DFT results

Ni<sub>5</sub>Cu<sub>5</sub>Mn<sub>2</sub> [Pmc2<sub>1</sub>, no. 26], 2/2 superlattice
functional: r2SCAN meta-GGA
average bond length from Ni to its 12 closest atoms: 2.521 Å